At the DFT (r2SCAN) level, the rhombohedral ZnHfO3(10-14) surface [#167] shows a surface energy per unit area of 1.38 J/m^2.
At the DFT (r2SCAN) level, V6C5 [P3112] shows a bulk modulus B_0 of 250 GPa.
According to DFT (r2SCAN), tetragonal Cu2FeSnS4 [#111] has a net magnetization of 0.00 μ_B/atom.
At the DFT (LDA) level, cubic IrRhZnSi [#216] shows an electronic DOS in a window of about ±0.2 eV centered on the Fermi energy of 0.467 states/eV per atom and an avg. Fermi velocity v_F of 3.988 10⁵ m/s.
According to r2SCAN+rVV10, rhombohedral Si2O3(CN2) [#155] has a net magnetization of 0.00 μ_B/atom.
According to r2SCAN with HSE06 band edges, Al at the Mg position (AlMg) in trirutile MgTa2O6 (remark: further charges may be stable) has a no. of unpaired electrons for defect charge +1 of 0.00 and a no. of unpaired electrons for defect charge 0 of 1.
According to hybrid DFT (HSE06), rhombohedral Sr2Al2TiGeO6(BO3)2 [#148] has a computed E_g^dir of 4.43 eV.
At the DFT (r2SCAN) level, orthorhombic YWC2 [#62] shows an electric field gradient V_zz at Y of -1.84 ×10²¹ V/m², an yttrium electric field gradient (EFG) asymmetry parameter of 0.24, an electric field gradient V_zz at W of 19.1 ×10²¹ V/m² and a tungsten electric field gradient (EFG) asymmetry parameter of 0.53.